Simulation summary

barium niobium tin oxide (Ba₃Nb₂SnO₉) in P3̄m1 by DFT (r2SCAN) => unit-cell parameter a 5.826 Å, c 7.123 Å, density 6.824 g/cm3, mean nearest-neighbour (NN) spacing 2.220 Å, shortest Sn–X distance (X in the first shell) 2.071 Å, maximum distance from Sn to its first-shell neighbors 2.071 Å
Al₂GaPSb₂ in Imm2 by hybrid DFT (HSE06) => unit-cell parameter a 4.191 Å, length of lattice vector b 12.57 Å, c 5.925 Å, density 4.237 g/cm3, mean nearest-neighbour (NN) spacing 2.475 Å, average distance from Ga to its 4 nearest neighbors 2.554 Å